With r²SCAN + SOC, we obtain for triclinic C13H13NO4 (P-1) a spin-orbit-induced spin splitting in the valence band of 0.00 meV, a spin-splitting parameter α of the valence band of 0.00 eV Å, a SOC-induced conduction-band spin splitting of 0.00 meV and a coefficient α of the linear-in-k spin splitting in the conduction band of 0.00 eV Å.
With r²SCAN + SOC, we obtain for trigonal actinium magnesium technetium oxide AcMgTcO6 (P312) a spin-orbit-induced spin splitting in the valence band of 170 meV and a SOC-induced conduction-band spin splitting of 0.00 meV.
With r²SCAN + SOC, we obtain for Cs2ZrSe3 (Cmcm) a spin-orbit-induced spin splitting in the valence band of 0.00 meV, a spin-splitting parameter α of the valence band of 0.00 eV Å, a SOC-induced conduction-band spin splitting of 0.00 meV and a coefficient α of the linear-in-k spin splitting in the conduction band of 0.00 eV Å.
Calculations on Fr4I3Cl (Cmmm) with r²SCAN + SOC yield a spin-orbit-induced spin splitting in the valence band of 0.00 meV, a spin-splitting parameter α of the valence band of 0.00 eV Å, a SOC-induced conduction-band spin splitting of 0.00 meV and a coefficient α of the linear-in-k spin splitting in the conduction band of 0.00 eV Å.
Calculations on orthorhombic sodium calcium indium fluoride NaCa2InF8 (Pmmm) with r²SCAN + SOC yield a spin-orbit-induced spin splitting in the valence band of 0.00 meV, a spin-splitting parameter α of the valence band of 0.00 eV Å, a SOC-induced conduction-band spin splitting of 0.00 meV and a coefficient α of the linear-in-k spin splitting in the conduction band of 0.00 eV Å.
With r²SCAN + SOC, we obtain for cubic scandium copper antimonide Sc3Cu3Sb4 (I-43d) a spin-orbit-induced spin splitting in the valence band of 0.00 meV and a SOC-induced conduction-band spin splitting of 0.00 meV.
Calculations on triclinic C12H8BrClN2O4 (P-1) with r²SCAN + SOC yield a spin-orbit-induced spin splitting in the valence band of 0.00 meV, a spin-splitting parameter α of the valence band of 0.00 eV Å, a SOC-induced conduction-band spin splitting of 0.00 meV and a coefficient α of the linear-in-k spin splitting in the conduction band of 0.00 eV Å.
With r²SCAN + SOC, we obtain for C14H14AgN5O2 (P2/c) a spin-orbit-induced spin splitting in the valence band of 0.00 meV, a spin-splitting parameter α of the valence band of 0.00 eV Å, a SOC-induced conduction-band spin splitting of 0.00 meV and a coefficient α of the linear-in-k spin splitting in the conduction band of 0.00 eV Å.
With r²SCAN + SOC, we obtain for cubic IrPS (P2_13) a spin-orbit-induced spin splitting in the valence band of 45 meV and a SOC-induced conduction-band spin splitting of 0.00 meV.
With r²SCAN + SOC, we obtain for rhombohedral Fr3Ag3Bi2 intermetallic (R-3m) a spin-orbit-induced spin splitting in the valence band of 0.00 meV, a spin-splitting parameter α of the valence band of 0.00 eV Å, a SOC-induced conduction-band spin splitting of 0.00 meV and a coefficient α of the linear-in-k spin splitting in the conduction band of 0.00 eV Å.
Calculations on monoclinic gallium aluminum telluride GaAl2Te3 (C2/m) with r²SCAN + SOC yield a spin-orbit-induced spin splitting in the valence band of 0.00 meV, a spin-splitting parameter α of the valence band of 0.00 eV Å, a SOC-induced conduction-band spin splitting of 0.00 meV and a coefficient α of the linear-in-k spin splitting in the conduction band of 0.00 eV Å.
With r²SCAN + SOC, we obtain for orthorhombic aluminum rhodium selenide AlRhSe3 (Pnma) a spin-orbit-induced spin splitting in the valence band of 0.00 meV, a spin-splitting parameter α of the valence band of 0.00 eV Å, a SOC-induced conduction-band spin splitting of 0.00 meV and a coefficient α of the linear-in-k spin splitting in the conduction band of 0.00 eV Å.